Simulation summary

## B$_5$CaF$_3$O$_7$ (space group Cmc2$_1$)
DFT (r2SCAN) results
maximum polar LO phonon wavenumber: 1500 cm^-1